Calculated properties

Crystal	Theory	Remark	Result
F-43m AlP(110) on F-43m SiGe(110), fit 2	HSE06 hybrid DFT	this method missed its lab check	Ev(AlP) - Ev(SiGe) -1.45 eV; Ec(AlP) - Ec(SiGe) -0.22 eV
P42/mnm MgF2(101)/P42/mnm SnO2(100), lattice match 3	r²SCAN+rVV10 with HSE06 band edges	-	Ev(MgF2) - Ev(SnO2) -2.43 eV; Ec(MgF2) - Ec(SnO2) 4.34 eV
P21/c Pb2O3(10-1)/Pnma MgB4(001)	r²SCAN+rVV10 with HSE06 band edges	-	Ev(Pb2O3) - Ev(MgB4) -2.01 eV; Ec(Pb2O3) - Ec(MgB4) -0.699 eV
R3m RbIO3(11-20)/I-42d CuInSe2(101)	r²SCAN+rVV10 with HSE06 band edges	-	Ev(RbIO3) - Ev(CuInSe2) -2.36 eV; Ec(RbIO3) - Ec(CuInSe2) 0.482 eV
I-42d AgGaSe2(101)/Pn-3m Cu2O(110)	r²SCAN+rVV10 with HSE06 band edges	-	Ev(AgGaSe2) - Ev(Cu2O) -0.270 eV; Ec(AgGaSe2) - Ec(Cu2O) -0.833 eV
F-43m CdTe(110)/P21/m V2O5(001)	r²SCAN+rVV10 with HSE06 band edges	-	Ev(CdTe) - Ev(V2O5) 2.44 eV; Ec(CdTe) - Ec(V2O5) 0.902 eV
Pnma Sb2S3(100)/R-3c LaAlO3(10-14)	r²SCAN+rVV10 with HSE06 band edges	-	Ev(Sb2S3) - Ev(LaAlO3) 1.85 eV; Ec(Sb2S3) - Ec(LaAlO3) -1.61 eV
I4/mmm La2O2Te(103)/Pnnm CaBr2(100)	r²SCAN+rVV10 with HSE06 band edges	-	Ev(La2O2Te) - Ev(CaBr2) 2.79 eV; Ec(La2O2Te) - Ec(CaBr2) -0.482 eV
F-43m AlAs(110)/I-42m Cu2WS4(001)	r²SCAN+rVV10 with HSE06 band edges	-	Ev(AlAs) - Ev(Cu2WS4) 1.21 eV; Ec(AlAs) - Ec(Cu2WS4) 0.89 eV
Fm-3m AgBr(100) on R3m InSe(0001), fit 2	r²SCAN+rVV10 with HSE06 band edges	-	Ev(AgBr) - Ev(InSe) 0.181 eV; Ec(AgBr) - Ec(InSe) 1.00 eV
Fm-3m K2O(111) on P-6m2 GaSe(0001)	r²SCAN+rVV10 with HSE06 band edges	-	Ev(K2O) - Ev(GaSe) 0.891 eV; Ec(K2O) - Ec(GaSe) 2.33 eV
P63mc CdS(10-10) on I41/a BaMoO4(101)	r²SCAN+rVV10 with HSE06 band edges	-	Ev(CdS) - Ev(BaMoO4) 1.64 eV; Ec(CdS) - Ec(BaMoO4) -1.69 eV
Pa-3 RuTe2(110)/P63/mmc MoTe2(0001), lattice match 2	r²SCAN+rVV10 with HSE06 band edges	-	Ev(RuTe2) - Ev(MoTe2) -0.203 eV; Ec(RuTe2) - Ec(MoTe2) -0.710 eV
P63mc ZnO(10-10)/R-3c RhF3(01-12)	r²SCAN+rVV10 with HSE06 band edges	-	Ev(ZnO) - Ev(RhF3) 0.32 eV; Ec(ZnO) - Ec(RhF3) -0.36 eV
F-43m ZnSe(100)/Cmc21 Ca3Ti2O7(100)	r²SCAN+rVV10 with HSE06 band edges	-	Ev(ZnSe) - Ev(Ca3Ti2O7) 1.87 eV; Ec(ZnSe) - Ec(Ca3Ti2O7) 0.18 eV
Fm-3m NiO(100) on Cmcm SnSe(010)	r²SCAN+rVV10 with HSE06 band edges	-	Ev(NiO) - Ev(SnSe) -1.08 eV; Ec(NiO) - Ec(SnSe) 3.06 eV
C2/m Zn2V2O7(021)/F-43m GaSb(110)	r²SCAN+rVV10 with HSE06 band edges	-	Ev(Zn2V2O7) - Ev(GaSb) -3.30 eV; Ec(Zn2V2O7) - Ec(GaSb) -0.461 eV
I-4 Cu2ZnSnSe4(100)/P-4m2 Ga2AsP(100) [zincblende (110)]	r²SCAN+rVV10 with HSE06 band edges	-	Ev(Cu2ZnSnSe4) - Ev(Ga2AsP) -0.00986 eV; Ec(Cu2ZnSnSe4) - Ec(Ga2AsP) -1.01 eV
Pnma P2O5(100)/Fm-3m PbSe(110)	r²SCAN+rVV10 with HSE06 band edges	-	Ev(P2O5) - Ev(PbSe) -6.25 eV
P63/mmc WSe2(0001)/R-3m Ba3V2O8(0001)	r²SCAN+rVV10 with HSE06 band edges	-	Ev(WSe2) - Ev(Ba3V2O8) 0.70 eV; Ec(WSe2) - Ec(Ba3V2O8) -3.23 eV
Fm-3m Mg2Sn(111)/P-4m2 InGaAs2(100) [zincblende (110)]	r²SCAN+rVV10 with HSE06 band edges	-	Ev(Mg2Sn) - Ev(InGaAs2) 0.62 eV; Ec(Mg2Sn) - Ec(InGaAs2) 0.10 eV
P63/mmc BN(0001)/P63mc CdSe(0001)A	r²SCAN+rVV10 with HSE06 band edges	-	Ev(BN) - Ev(CdSe) -1.48 eV; Ec(BN) - Ec(CdSe) 2.58 eV
R-3m NaHoS2(10-14)/C2/m Al2O3(100)	r²SCAN+rVV10 with HSE06 band edges	4f levels left out	Ev(NaHoS2) - Ev(Al2O3) 2.56 eV; Ec(NaHoS2) - Ec(Al2O3) -0.973 eV
Pnma BaI2(101) on F-43m InP(110)	r²SCAN+rVV10 with HSE06 band edges	-	Ev(BaI2) - Ev(InP) -1.20 eV; Ec(BaI2) - Ec(InP) 1.32 eV